Simulation summary

Calculations on Li4Be3(AsO4)3Cl (P-43n) with DFT-r2SCAN yield a mean on-site interatomic force constant (IFC) for Li of 62 N/m, a mean on-site interatomic force constant (IFC) for Be of 260 N/m, a mean on-site interatomic force constant (IFC) for As of 847 N/m, a mean on-site interatomic force constant (IFC) for O of 312 N/m and a mean on-site interatomic force constant (IFC) for Cl of 42 N/m.
Calculations on amorphous Zr74B17Si9 with DFT-r2SCAN (remark: a learned potential made the glass; not converged) yield a Seebeck coefficient S at room temperature of 1.2 μV K⁻¹.